Calculated properties

| crystal | symmetry | system | functional | volume [Å³/atom] |
|---|---|---|---|---|
| ScFeGe | I4/mmm | opposite spins on successive (100) layers | r²SCAN | 17 |